When Bi3ScSe6 (space group P21/m) is calculated with HSE06, the ε<sub>∞</sub> is 12.8, the refraction index is 3.58, the refractive index anisotropy (Δn) is 0.273, the below-gap reflectance is 0.317 and the electronic polarizability α<sub>e</sub> is 52.1 Å³ per formula unit.

When B<sub>2</sub>H<sub>8</sub>Mg (space group P4<sub>2</sub>nm) is calculated with HSE06, the ε<sub>∞</sub> is 2.59, the refraction index is 1.61, the refractive index anisotropy (Δn) is 0.014, the below-gap reflectance is 0.054 and the electronic polarizability α<sub>e</sub> is 7.77 Å³ per formula unit.

We ran r2SCAN on Th3N4 (space group R-3m) and found that its ε<sub>∞</sub> is 8.05, its ionic part of the relative permittivity is 43.1, its refraction index is 2.84, its refractive index anisotropy (Δn) is 0.085, its below-gap reflectance is 0.229 and its electronic polarizability α<sub>e</sub> is 19.9 Å³ per formula unit.

We ran HSE06 on InNb<sub>3</sub>O<sub>24</sub>P<sub>6</sub> (space group R3) and found that its ε<sub>∞</sub> is 3.06, its refraction index is 1.75, its refractive index anisotropy (Δn) is 0.030, its below-gap reflectance is 0.074 and its electronic polarizability α<sub>e</sub> is 47.4 Å³ per formula unit.

We ran HSE06 on GdKO<sub>8</sub>W<sub>2</sub> (space group C2/c) and found that its ε<sub>∞</sub> is 3.86, its refraction index is 1.96, its refractive index anisotropy (Δn) is 0.056, its below-gap reflectance is 0.106 and its electronic polarizability α<sub>e</sub> is 18.8 Å³ per formula unit. As measured, GdKO8W2 (C2/c) has a refractive index of 2.02 (at 800 nm).

When Al<sub>4</sub>Bi<sub>2</sub>O<sub>9</sub> (space group Pbam) is calculated with r2SCAN, the ε<sub>∞</sub> is 3.95, the ionic part of the relative permittivity is 8.75, the refraction index is 1.99, the refractive index anisotropy (Δn) is 0.082, the below-gap reflectance is 0.109 and the electronic polarizability α<sub>e</sub> is 21.2 Å³ per formula unit.

When KFe(SO4)2·H2O (space group P21/m) is calculated with r²SCAN+U and HSE06, the ε<sub>∞</sub> is 2.67, the ionic part of the relative permittivity is 4.73, the refraction index is 1.63, the refractive index anisotropy (Δn) is 0.141, the below-gap reflectance is 0.058 and the electronic polarizability α<sub>e</sub> is 15.4 Å³ per formula unit. In the lab, it shows a refractive index of 1.65 (krausite, at 589 nm, single listed value).

When Mg4FeO5 (space group P-1) is calculated with r²SCAN+U and HSE06, the ε<sub>∞</sub> is 3.29, the ionic part of the relative permittivity is 7.56, the refraction index is 1.81, the refractive index anisotropy (Δn) is 0.014, the below-gap reflectance is 0.084 and the electronic polarizability α<sub>e</sub> is 9.81 Å³ per formula unit.

When O<sub>7</sub>Pr<sub>3</sub>Sb (space group Cmcm) is calculated with HSE06, the ε<sub>∞</sub> is 3.95, the refraction index is 1.99, the refractive index anisotropy (Δn) is 0.026, the below-gap reflectance is 0.109 and the electronic polarizability α<sub>e</sub> is 19.2 Å³ per formula unit.

When LiBaP (space group P63/mmc) is calculated with r²SCAN and r²SCAN+rVV10, the ε<sub>∞</sub> is 7.47, the ionic part of the relative permittivity is 15.9, the refraction index is 2.73, the refractive index anisotropy (Δn) is 0.211, the below-gap reflectance is 0.215 and the electronic polarizability α<sub>e</sub> is 12.4 Å³ per formula unit.

We ran r²SCAN and r²SCAN+rVV10 on BaCuScSe<sub>2</sub>Te (space group Cmcm) and found that its ε<sub>∞</sub> is 8.18, its ionic part of the relative permittivity is 12.0, its refraction index is 2.86, its refractive index anisotropy (Δn) is 0.445, its below-gap reflectance is 0.232 and its electronic polarizability α<sub>e</sub> is 26.3 Å³ per formula unit.

We ran HSE06 on YAgSnSe3 (space group Cmcm) and found that its ε<sub>∞</sub> is 10.5, its refraction index is 3.25, its refractive index anisotropy (Δn) is 0.320, its below-gap reflectance is 0.280 and its electronic polarizability α<sub>e</sub> is 27.2 Å³ per formula unit.